Task: estimate the PBE+D3(BJ) result for SnZrNb2S8 (P3m1).
Answer: unit cell volume 242.7 Å³, number of formula units Z 1 and volume per atom 20.22 Å³

Q: What does rev-vdW-DF2 give for Ge4Te3Se (Pm-3m)?
A: The unit cell volume is 206.2 Å³ and the number of formula units Z is 1.